GaN with an amorphous Ga<sub>0.9</sub>Lu<sub>0.1</sub>O<sub>1.09</sub>N<sub>0.27</sub> overlayer
functional: dielectric-dependent PBE0
remark: a learned potential made the glass
computed insulator gap: 3.997 eV

cubic AgCl(100) grown on tetragonal K<sub>2</sub>PdCl<sub>4</sub>(111)
functional: r2SCAN+rVV10
work of separation: 0.341 J/m²
shortest distance across: 2.59 Å
interface dipole: 0.522 eV

Ni<sub>2</sub>RhSe<sub>2</sub> (space group P-1)
functional: r²SCAN
states at the Fermi level per eV per atom of its element (Ni 3d): 0.61
states at the Fermi level per eV per atom of its element (Rh 4d): 0.54
states at the Fermi level per eV per atom of its element (Se 4p): 0.27

Ag<sub>2</sub>BeSnS<sub>4</sub> (space group I-42m), CB electrons
functional: HSE06 with spin–orbit coupling
Seebeck coefficient at 900 K (doping 1e+18 per cm³): -478 μV/K
Seebeck coefficient at 900 K (doping 1e+19 per cm³): -286 μV/K
Seebeck coefficient at 900 K (doping 1e+20 per cm³): -143 μV/K

GaBNSb (space group Pmc2<sub>1</sub>)
functional: PET-OMat-S (machine-learned potential)
lowest optical phonon at the zone centre (negative if imaginary): -109.3 cm⁻¹

double perovskite Ca<sub>2</sub>CrTaO<sub>6</sub>, (0 0 1) slab, Ca<sub>2</sub>O<sub>2</sub>-terminated, with 2 O beneath, from the bulk band edges
functional: HSE06
surface ionization energy: 4.61 eV

Fm-3m PbSe(111) on I4/mmm Bi2O2Se(103)
functional: r2SCAN+rVV10
work of separation: 0.348 J/m²
shortest distance across: 2.39 Å
interface dipole: 0.281 eV

a-Hf<sub>25.7</sub>Ti<sub>4.3</sub>Si<sub>3.3</sub>O<sub>66.7</sub>
functional: r2SCAN+rVV10
remark: a learned potential made the glass
mean Born charge (Hf): 5.04 e
mean Born charge (O): -2.43 e
mean Born charge (Si): 3.61 e
mean Born charge (Ti): 4.63 e

Zr<sub>4</sub>Ru<sub>3</sub>Ir (space group Pmmm)
functional: r²SCAN
states at the Fermi level: 0.46 per eV per atom

K<sub>3</sub>Ag(SCN)<sub>4</sub> (space group P2<sub>1</sub>/c)
functional: r²SCAN
formation energy: -0.35 eV per atom

Pu₃NaCs₄O₁₂ (space group Im3̄m, cubic)
functional: r²SCAN
net spin moment (with spin-orbit coupling): 2.74 μB per formula unit

Sc3PtGa5 (space group P-62m)
functional: PBEsol
remark: without LO-TO splitting
highest zone-center phonon frequency: 250 cm⁻¹